## YTbCs2S4 (P-3m1, no. 164)
r2SCAN+rVV10 shifted to the HSE06 gap results
RI at 589 nm (polarization ⊥ c): 2.29
refractive index at 589 nm for light polarized along c: 2.23